DFT results

Crystal, Symmetry, Functional, Remark, K/G, Longitudinal elastic wave velocity (v_l) [km/s], S-wave velocity V_S [km/s], Mean sound speed [km/s], θ_Debye [K], Glass limit of κ_lat [W m-1 K-1]
CaLaPtAg, Amm2, r2SCAN, "metallic, and in good metals electrons carry most of the heat", 2.77, 3.41, 1.68, 1.89, 191, 0.43